Calculations on NaAgYInI6 [R3] with PBEsol yield a lowest optical phonon at the zone centre (negative if imaginary) of 27.21 cm⁻¹. Calculations on Zr3InB4 [Pmmm] with PBEsol yield a lowest optical phonon at the zone centre (negative if imaginary) of 123.0 cm⁻¹, an electron-phonon coupling constant λ of 0.375 and an electrons' mean free path at 300 K of 7.096 nm. Calculations on beryllium gallium aluminum selenide (BeGaAlSe4) [I-4, #82] (+1.6% (001) biaxial strain) with HSE06 yield a lowest optical phonon at the zone centre (negative if imaginary) of 96.04 cm⁻¹. With PET-OMat-S (machine-learned potential), we obtain for CrMoNi8 [P4/m] a lowest optical phonon at the zone centre (negative if imaginary) of 160.5 cm⁻¹. With r2SCAN, we obtain for CsTiO6I [P312, #149] (-1% (0001) biaxial strain) a lowest optical phonon at the zone centre (negative if imaginary) of 55.20 cm⁻¹, a mean electronic relative permittivity of 3.298, a long-wavelength refractive index (mean over directions) of 1.816 and a birefringence (extraordinary less ordinary index) of -0.326. With PBEsol, we obtain for Ti2TaC3 [P-3m1] a lowest optical phonon at the zone centre (negative if imaginary) of 142.9 cm⁻¹. Calculations on ordered W0.75Mo0.25S0.75Se1.25 [P3m1, #156] (under 4.5 GPa) with rVV10 yield a lowest optical phonon at the zone centre (negative if imaginary) of 22.78 cm⁻¹. Calculations on intermetallic LiPd2Sn [Fm-3m, #225] (cell parameters taken from ZrPd2Sn) with BEEF-vdW yield a lowest optical phonon at the zone centre (negative if imaginary) of 68.64 cm⁻¹. With MACE-MPA-0 (machine-learned potential), we obtain for Na3VS3Se [R3m, #160] (cell parameters taken from Ag3VS3Se) a lowest optical phonon at the zone centre (negative if imaginary) of -81.40 cm⁻¹. With r2SCAN, we obtain for GaAlN2 [P2/m] a lowest optical phonon at the zone centre (negative if imaginary) of 156.1 cm⁻¹, a mean lattice thermal conductivity at 300 K of 16.30 W/(m K) and a mean lattice thermal conductivity at 300 K with a single isotope of each element of 16.38 W/(m K). Calculations on Pt3TeS2Se3 [Cm] (-3% uniaxial strain along [010], other dimensions held) with r²SCAN+D3(BJ) yield a lowest optical phonon at the zone centre (negative if imaginary) of 70.67 cm⁻¹. With PBEsol, we obtain for FeSi2 [Fm-3m] (+1% biaxial strain in the (111) plane) a lowest optical phonon at the zone centre (negative if imaginary) of 304.3 cm⁻¹.